At the r2SCAN meta-GGA level, tetragonal intermetallic Fe3Pd4Cu (I4/mmm, no. 139) shows a density of states at the Fermi level of 0.59 per eV per atom.